Computed values

We ran DFT (r2SCAN) on Co2RuTa (P4/mmm) and found that its formation energy relative to the convex hull is 61 meV atom⁻¹, its cohesive energy of the solid is 6.08 eV/atom, its Fermi-level density of states is 0.55 per eV per atom, its γ_bare is 5.20 mJ/(mol K²), its density is 12.68 g/cm³ and its DFT+SOC formation energy is -0.157 eV/atom.
We ran DFT (r2SCAN) on Ba2BiZnO5 (Cmc21) and found that its formation energy relative to the convex hull is 101 meV atom⁻¹, its cohesive energy of the solid is 4.46 eV/atom, its Fermi-level density of states is 0.16 per eV per atom, its γ_bare is 3.33 mJ/(mol K²), its density is 6.98 g/cm³ and its DFT+SOC formation energy is -1.961 eV/atom.
We ran DFT (r2SCAN) on Ba3PdGa2 (C2/c) and found that its formation energy relative to the convex hull is 15 meV atom⁻¹, its cohesive energy of the solid is 3.17 eV/atom, its Fermi-level density of states is 0.47 per eV per atom, its γ_bare is 6.66 mJ/(mol K²) and its density is 5.40 g/cm³.
When Rh2Sr3Zn9 (Immm) is calculated with DFT (r2SCAN), the formation energy relative to the convex hull is 44 meV atom⁻¹, the cohesive energy of the solid is 2.41 eV/atom, the Fermi-level density of states is 0.45 per eV per atom, the γ_bare is 14.7 mJ/(mol K²) and the density is 6.37 g/cm³.
When CrIn3Pt12 (P4/mmm) is calculated with DFT (r2SCAN), the formation energy relative to the convex hull is 1 meV atom⁻¹, the cohesive energy of the solid is 5.33 eV/atom, the Fermi-level density of states is 0.80 per eV per atom, the γ_bare is 30.2 mJ/(mol K²), the density is 17.94 g/cm³ and the DFT+SOC formation energy is -0.378 eV/atom.
When TlMnTiS3 (Cmcm) is calculated with DFT (r2SCAN), the formation energy relative to the convex hull is 59 meV atom⁻¹, the cohesive energy of the solid is 4.27 eV/atom, the Fermi-level density of states is 0.28 per eV per atom, the γ_bare is 3.96 mJ/(mol K²), the density is 5.31 g/cm³ and the DFT+SOC formation energy is -1.097 eV/atom.
When AlAuFe2 (P4mm) is calculated with DFT (r2SCAN), the formation energy relative to the convex hull is 75 meV atom⁻¹, the cohesive energy of the solid is 4.24 eV/atom, the Fermi-level density of states is 0.34 per eV per atom, the γ_bare is 3.24 mJ/(mol K²), the density is 10.13 g/cm³ and the DFT+SOC formation energy is -0.163 eV/atom.
When Co2ZnZr (P4/mmm) is calculated with DFT (r2SCAN), the formation energy relative to the convex hull is 126 meV atom⁻¹, the cohesive energy of the solid is 4.29 eV/atom, the Fermi-level density of states is 0.08 per eV per atom, the γ_bare is 0.76 mJ/(mol K²) and the density is 8.26 g/cm³.